Q: What does rVV10 give for C14H24Sn2 (space group C2/m)?
A: The cell volume V is 837.3 Å³, the number of atoms in the cell is 80 and the volume per atom is 10.47 Å³.

Q: What does GGA-PBEsol give for B19 WIr (space group Pmma)?
A: The cell volume (4 atoms) is 58.85 Å³.

Task: estimate the MACE-MPA-0 (machine-learned potential) result for Sr2PtWO6 (space group I4/m).
Answer: volume of the conventional unit cell 283.4 Å³, number of atoms in the cell 20 and volume per atom 14.17 Å³

Q: What does r²SCAN give for trigonal Ta10Al6B (tantalum aluminum boride) (space group P-31m)?
A: The unit-cell volume is 276.9 Å³ and the number of formula units Z is 1.